First-principles data

We ran r2SCAN+U on C6Ca3Fe2MgO18 (P-1) and found that its nearest-neighbour bond length d(C–O) is 1.28 Å, its nearest-neighbour bond length d(Mg–O) is 2.08 Å, its nearest-neighbour bond length d(Fe–O) is 2.10 Å and its nearest-neighbour bond length d(Ca–O) is 2.35 Å.
When Ba3Pt2Sb3 (Cmcm) is calculated with r2SCAN+rVV10, the nearest-neighbour bond length d(Pt–Sb) is 2.68 Å, the nearest-neighbour bond length d(Ba–Pt) is 3.33 Å and the nearest-neighbour bond length d(Ba–Sb) is 3.42 Å.
When Ni4Pt (I4/m) is calculated with r2SCAN, the NN Ni–Ni separation is 2.47 Å and the nearest-neighbour bond length d(Ni–Pt) is 2.55 Å.
When Cs2Li2Te4V (C222) is calculated with r2SCAN+rVV10, the nearest-neighbour bond length d(V–Te) is 2.57 Å, the nearest-neighbour bond length d(Li–Te) is 2.75 Å and the nearest-neighbour bond length d(Cs–Te) is 3.86 Å.